Computed values

| Crystal | Space group | Theory | a* minus b* in the CIE L*a*b* colour space |
|---|---|---|---|
| Ho5Tl2Sb2 | Cmce | r2SCAN | 3.7 |